When CoCu₃ (space group Cmcm) (two-up, two-down spin sequence) is calculated with HISS (remark: doubtful: the result may owe much to the strain of another method's geometry), the energy relative to the parallel start is 21.88 meV per Co atom.